Mn4NbTa5 in P4/mmm by r²SCAN → elastic stiffness constant C11 435 GPa, elastic stiffness constant C12 134 GPa, elastic stiffness constant C13 154 GPa, elastic stiffness constant C33 369 GPa, elastic stiffness constant C44 95.1 GPa, elastic stiffness constant C66 79.6 GPa
Zr2B in Cmcm by r²SCAN → elastic stiffness constant C44 85.5 GPa, elastic stiffness constant C55 89.6 GPa, elastic stiffness constant C66 87.1 GPa
La2NiCu in P21/m by r²SCAN → elastic stiffness constant C11 51.8 GPa, elastic stiffness constant C12 43.5 GPa, elastic stiffness constant C13 36.8 GPa, elastic stiffness constant C22 70.9 GPa, elastic stiffness constant C23 34.4 GPa, elastic stiffness constant C33 64.7 GPa
MoBi2O6 in Pbca by r²SCAN → elastic stiffness constant C44 30.2 GPa, elastic stiffness constant C55 70.0 GPa, elastic stiffness constant C66 98.4 GPa
C6H10N3O6PZn in P-1 by r2SCAN+rVV10 → elastic stiffness constant C44 8.0 GPa, elastic stiffness constant C55 11.1 GPa, elastic stiffness constant C66 12.8 GPa, elastic stiffness constant C14 4.3 GPa, elastic stiffness constant C15 3.7 GPa, elastic stiffness constant C16 -7.0 GPa
C8H6Cl2CuN2 in C2/m by r2SCAN+rVV10 → elastic stiffness constant C44 17.9 GPa, elastic stiffness constant C55 6.5 GPa, elastic stiffness constant C66 3.6 GPa, elastic stiffness constant C15 -2.1 GPa, elastic stiffness constant C25 1.4 GPa, elastic stiffness constant C35 4.0 GPa
Mo2AgYO8 in P-1 by r²SCAN → elastic stiffness constant C24 8.2 GPa, elastic stiffness constant C25 1.3 GPa, elastic stiffness constant C26 18.0 GPa, elastic stiffness constant C34 -8.8 GPa, elastic stiffness constant C35 -3.4 GPa, elastic stiffness constant C36 6.8 GPa
In3TeSe3 in R-3 by r2SCAN+rVV10 → elastic stiffness constant C11 73.0 GPa, elastic stiffness constant C12 27.4 GPa, elastic stiffness constant C13 16.7 GPa, elastic stiffness constant C33 39.0 GPa, elastic stiffness constant C44 9.8 GPa, elastic stiffness constant C14 -0.2 GPa
Tl2HgGeTe4 in I-42m by r2SCAN+rVV10 → elastic stiffness constant C11 38.4 GPa, elastic stiffness constant C12 21.6 GPa, elastic stiffness constant C13 18.0 GPa, elastic stiffness constant C33 58.6 GPa, elastic stiffness constant C44 13.3 GPa, elastic stiffness constant C66 14.0 GPa
NbLiO3 in C2/m by r²SCAN (remark: elastically unstable) → elastic stiffness constant C46 -24.4 GPa
V6O7F5 in P1 by r2SCAN+U → elastic stiffness constant C11 212 GPa, elastic stiffness constant C12 143 GPa, elastic stiffness constant C13 133 GPa, elastic stiffness constant C22 264 GPa, elastic stiffness constant C23 124 GPa, elastic stiffness constant C33 309 GPa
Ag5SbO4 in C2/m by r²SCAN → elastic stiffness constant C11 146 GPa, elastic stiffness constant C12 71.8 GPa, elastic stiffness constant C13 115 GPa, elastic stiffness constant C22 181 GPa, elastic stiffness constant C23 62.9 GPa, elastic stiffness constant C33 122 GPa
BaSrZn2F8 in I-4 by r²SCAN → elastic stiffness constant C11 87.6 GPa, elastic stiffness constant C12 56.6 GPa, elastic stiffness constant C13 46.4 GPa, elastic stiffness constant C33 83.0 GPa, elastic stiffness constant C44 18.4 GPa, elastic stiffness constant C66 23.1 GPa
GaLaSrS4 in P21/m by r2SCAN+rVV10 (remark: elastically unstable) → elastic stiffness constant C44 19.3 GPa, elastic stiffness constant C55 36.6 GPa, elastic stiffness constant C66 -3.5 GPa, elastic stiffness constant C15 -17.6 GPa, elastic stiffness constant C25 1.0 GPa, elastic stiffness constant C35 1.5 GPa
Ba2CdAs2 in Cmc21 by r2SCAN+rVV10 → elastic stiffness constant C11 83.7 GPa, elastic stiffness constant C12 26.0 GPa, elastic stiffness constant C13 27.3 GPa, elastic stiffness constant C22 62.5 GPa, elastic stiffness constant C23 29.0 GPa, elastic stiffness constant C33 54.9 GPa
Au5RhSc6 in Cmmm by r²SCAN → elastic stiffness constant C11 178 GPa, elastic stiffness constant C12 89.6 GPa, elastic stiffness constant C13 101 GPa, elastic stiffness constant C22 168 GPa, elastic stiffness constant C23 90.0 GPa, elastic stiffness constant C33 163 GPa
CeLa2Cs2Se6 in C2/m by r2SCAN+rVV10 → elastic stiffness constant C11 59.3 GPa, elastic stiffness constant C12 18.8 GPa, elastic stiffness constant C13 15.5 GPa, elastic stiffness constant C22 59.5 GPa, elastic stiffness constant C23 15.2 GPa, elastic stiffness constant C33 41.7 GPa
BiCaO3 in R3 by r²SCAN → elastic stiffness constant C15 3.4 GPa
InSnVF6 in P1 by r2SCAN+U+rVV10 → elastic stiffness constant C11 25.5 GPa, elastic stiffness constant C12 11.3 GPa, elastic stiffness constant C13 15.1 GPa, elastic stiffness constant C22 74.3 GPa, elastic stiffness constant C23 27.2 GPa, elastic stiffness constant C33 58.3 GPa
GaInCu2Te2Se2 in C2 by r2SCAN+rVV10 → elastic stiffness constant C44 33.6 GPa, elastic stiffness constant C55 15.6 GPa, elastic stiffness constant C66 34.7 GPa, elastic stiffness constant C15 1.1 GPa, elastic stiffness constant C25 0.0 GPa, elastic stiffness constant C35 0.1 GPa
LaKSiS4 in P21 by r2SCAN+rVV10 and r2SCAN → elastic stiffness constant C44 11.3 GPa, elastic stiffness constant C55 15.7 GPa, elastic stiffness constant C66 12.9 GPa, elastic stiffness constant C15 -11.0 GPa, elastic stiffness constant C25 1.2 GPa, elastic stiffness constant C35 -0.1 GPa
InHf in P4/mmm by r²SCAN → elastic stiffness constant C11 193 GPa, elastic stiffness constant C12 57.5 GPa, elastic stiffness constant C13 75.2 GPa, elastic stiffness constant C33 160 GPa, elastic stiffness constant C44 83.1 GPa, elastic stiffness constant C66 37.5 GPa
InGaTe3 in Cc by r2SCAN+rVV10 → elastic stiffness constant C44 10.4 GPa, elastic stiffness constant C55 17.2 GPa, elastic stiffness constant C66 17.3 GPa, elastic stiffness constant C15 7.6 GPa, elastic stiffness constant C25 -5.0 GPa, elastic stiffness constant C35 3.7 GPa
In2Li2SiS6 in Cc by r²SCAN → elastic stiffness constant C46 -1.3 GPa
Ga2Sr3S6 in C2/c by r²SCAN → elastic stiffness constant C46 -4.1 GPa
Rh5Fe2W in I4/mmm by r²SCAN → elastic stiffness constant C11 380 GPa, elastic stiffness constant C12 181 GPa, elastic stiffness constant C13 202 GPa, elastic stiffness constant C33 367 GPa, elastic stiffness constant C44 158 GPa, elastic stiffness constant C66 179 GPa
La2RhPtZn4 in Amm2 by r²SCAN → elastic stiffness constant C11 91.5 GPa, elastic stiffness constant C12 99.0 GPa, elastic stiffness constant C13 48.2 GPa, elastic stiffness constant C22 124 GPa, elastic stiffness constant C23 59.5 GPa, elastic stiffness constant C33 121 GPa
Sr3LiAs2H in Pnma by r²SCAN → elastic stiffness constant C44 32.2 GPa, elastic stiffness constant C55 34.2 GPa, elastic stiffness constant C66 33.8 GPa
Ir4Sc3Si4 in Immm by r²SCAN → elastic stiffness constant C11 273 GPa, elastic stiffness constant C12 137 GPa, elastic stiffness constant C13 132 GPa, elastic stiffness constant C22 368 GPa, elastic stiffness constant C23 109 GPa, elastic stiffness constant C33 373 GPa
NaCaIrH6 in F-43m by r²SCAN → elastic stiffness constant C11 89.2 GPa, elastic stiffness constant C12 26.1 GPa, elastic stiffness constant C44 33.0 GPa
BiSn3Mg4Ba2 in P-4m2 by r²SCAN → elastic stiffness constant C11 68.9 GPa, elastic stiffness constant C12 26.0 GPa, elastic stiffness constant C13 24.8 GPa, elastic stiffness constant C33 71.2 GPa, elastic stiffness constant C44 27.9 GPa, elastic stiffness constant C66 20.5 GPa
Zn5Nd in P6/mmm by r²SCAN → elastic stiffness constant C11 129 GPa, elastic stiffness constant C12 70.4 GPa, elastic stiffness constant C13 54.2 GPa, elastic stiffness constant C33 172 GPa, elastic stiffness constant C44 65.4 GPa